Task: estimate the PBE result for NbTa in Pm-3m, no. 221.
Answer: volume of the unit cell 36.37 Å³ and number of formula units Z 1

Task: estimate the PBE+D3(BJ) result for ZnSiN2 in P-6m2.
Answer: volume of the unit cell (Z = 1) 46.04 Å³

Task: estimate the r²SCAN result for MoWTaHf in Cmm2, no. 35.
Answer: volume of the unit cell 139.5 Å³ and number of formula units Z 2

Task: estimate the PBEsol result for CuNi5 in P-6m2, no. 187.
Answer: volume of the unit cell 63.23 Å³ and number of atoms in the cell 6

Task: estimate the SG4 result for W3Nb2Al in P2/m, no. 10.
Answer: volume of the unit cell 96.66 Å³ and number of formula units Z 1

Q: What does r²SCAN give for Mn3CdSr8Ge8O4S24 in I-4, no. 82?
A: The volume of the unit cell (96 atoms) is 2282 Å³.

Q: What does r²SCAN give for RhRuZr2 in Fm-3m, no. 225?
A: The volume of the unit cell (Z = 4) is 279.5 Å³.

Q: What does PET-OMAD-S (machine-learned potential) give for ZrHfSi2 in Pmn2_1, no. 31?
A: The volume of the unit cell is 136.0 Å³ and the number of atoms in the cell is 8.

Q: What does rVV10 give for KInTe2O6 in Pnma, no. 62?
A: The volume of the unit cell (Z = 4) is 657.2 Å³ and the volume per atom is 16.43 Å³.

Task: estimate the PBEsol result for NiRu2Hf3 in P4/mmm, no. 123.
Answer: volume of the unit cell (6 atoms) 97.19 Å³

Q: What does BEEF-vdW give for Cd4HgSe2Te3 in Imm2?
A: The volume of the unit cell is 694.8 Å³ and the number of atoms in the cell is 20.

Q: What does r²SCAN give for CePdP in P63/mmc?
A: The volume of the unit cell is 122.6 Å³ and the number of formula units Z is 2.